Computed values

Within r²SCAN, CuO₈SmW₂ (space group P-1, #2) is found to have a static dielectric constant of 14.
CrFe₄Rh₅ (space group P4/mmm, #123) was studied in r²SCAN with spin–orbit coupling, where its spin magnetisation equals 1.84 T.
Within r²SCAN, Cs₂CuFeH₆ (space group P-3m1, #164) is found to have a mean electron effective mass of 2.70 m_e.
Cl₅K₂LiMn (space group Cmc2₁, #36) was studied in r²SCAN+U+rVV10, where its calculated least direct gap equals 4.48 eV.
The (10-14) surface of Al₄NiSi₂Sr (space group R-3m, #166) (no spin) was studied in r²SCAN, where its work function equals 3.9 eV.
CaIrF6 (space group R-3) was studied in r²SCAN, where its volume equals 15 Å³/atom.
Within r²SCAN, F₆KLiSn (space group P-31c, #163) is found to have a mean Bader basin volume (K) of 20.5 Å³, a mean Bader basin volume (Li) of 3.0 Å³, a mean Bader basin volume (Sn) of 9.3 Å³ and a mean Bader basin volume (F) of 16.7 Å³.
N-type carriers in BiSb₃Te₆ (space group R-3m, #166) was studied in r²SCAN with spin–orbit coupling (remark: The undoped crystal's own electrons and holes change the coefficient by 10 μV/K or more up to 10¹⁹ per cm³ at 300 K, up to 10¹⁹ at 600 K and up to 10²⁰ at 900 K, and the second set's often at heavier doping and lower temperature too. Those values, of which some even have their sign reversed, hang on the gap, and on giving electrons and holes the same relaxation time. r2SCAN usually makes a gap too narrow. HSE06 gives these bands a gap of 0.14 eV), where its Seebeck coefficient at 900 K (doping 1e+18 per cm³) equals 39 μV/K, its Seebeck coefficient at 900 K (doping 1e+19 per cm³) equals 17 μV/K, its Seebeck coefficient at 900 K (doping 1e+20 per cm³) equals -100 μV/K and its Seebeck coefficient at 900 K (doping 1e+21 per cm³) equals -81 μV/K.
Within HSE06, CePa₂Rb₂Te₆ (space group C2/m, #12) is found to have a calculated band gap of 0.1 eV.
Li_Zn in LiNbO3-type GeO₃Zn (space group R3c, #161) (in the growth that favours it most) was studied in r²SCAN with HSE06 band edges (remark: further charges may be stable), where its formation energy with Fermi level in mid gap equals 0.81 eV.
Within r²SCAN, CoInLa₅ (space group P4/mmm, #123) is found to have an electrons per atom (filled shells, La 5d) of 2.3, a band centre from the Fermi level (filled shells, La 5d) of -1.32 eV, an electrons per atom (filled shells, La 4f) of 0.2, a band centre from the Fermi level (filled shells, La 4f) of -0.95 eV, an electrons per atom (filled shells, Co 3d) of 7.8 and a band centre from the Fermi level (filled shells, Co 3d) of -1.89 eV.
FrScSe₂ (space group R-3m, #166) was studied in PBEsol, where its elastic constant C13 equals 25.01 GPa, its elastic constant C33 equals 93.44 GPa, its elastic constant C44 equals 27.08 GPa, its Poisson's ratio (Hill average) equals 0.248, its longitudinal speed of sound in a polycrystal equals 3.533 km/s and its transverse speed of sound in a polycrystal equals 2.044 km/s.
Within SCAN+rVV10, FeLiO₆Sn₂ (space group R3, #146) (spins parallel) is found to have a largest spin moment on one atom of 4.105 μB.
Zn vacancy in Cd4ZnSe5 (space group R3m) (in the growth that favours it most) was studied in r²SCAN+rVV10 with HSE06 band edges, where its formation energy with Fermi level in mid gap equals 1.39 eV.
Within LDA, Pd₂PtTe₆ (space group R-3, #148) is found to have a volume of 24 Å³/atom.
CaGaS₄Sc (space group Imma, #74) (at 600 K) was studied in r²SCAN, where its lattice thermal conductivity within one 100 nm grain (a) equals 2.5 W/(m K), its lattice thermal conductivity within one 100 nm grain (b) equals 2.9 W/(m K) and its lattice thermal conductivity within one 100 nm grain (c) equals 2.8 W/(m K).
Within r²SCAN+U+rVV10, Cl₆Fr₂NaV (space group Fm-3m, #225) is found to have a mean electron effective mass of 23.00 m_e.
a film of C2/c BiO₂(100) on I4/mmm BaO₂(001) was studied in r²SCAN+rVV10, where its work of separation equals 0.352 J/m², its shortest distance across equals 2.73 Å and its interface dipole equals -0.630 eV.
Within r²SCAN with HSE06 band edges, P_S in sulvanite-type Cu₃S₄Ta (space group P-43m, #215) (in the growth that favours it most) (remark: further charges may be stable) is found to have a formation energy with Fermi level at valence band top (charge +1) of 1.41 eV and a formation energy with Fermi level at valence band top (charge -1) of 2.38 eV.
Within r²SCAN, Ca₃Ga₄Rh₄ (space group I-43m, #217) is found to have a field gradient Vzz (Ga) of -9.01 ×10²¹ V/m², a field gradient's asymmetry (Ga) of 0.00, a quadrupole coupling size (Ga) of 37.3 MHz and a highest NQR line (Ga) of 18.6 MHz.
Al₃As₆BGa₂ (space group Cm, #8) was studied in r²SCAN, where its mean electron effective mass equals 0.20 m_e.
CsH₄I₃ (space group C2/m, #12) was studied in r²SCAN+rVV10, where its field gradient Vzz (Cs) equals 3.49 ×10²¹ V/m², its field gradient's asymmetry (Cs) equals 0.79, its quadrupole coupling size (Cs) equals 0.289 MHz and its highest NQR line (Cs) equals 0.058 MHz.
LaMn2AlGaC (space group P4mm) was studied in LDA, where its density of states within about 0.4 eV of the Fermi level equals 0.750 states/eV per atom, its spin polarisation near the Fermi level equals -17.71 % and its largest spin moment on one atom equals 0.977 μB.
Within r²SCAN+rVV10, a film of Fm-3m TiN(100) on P6₃/mmc Li₃P(0001) is found to have a shortest distance across of 1.92 Å and an interface dipole of 0.951 eV.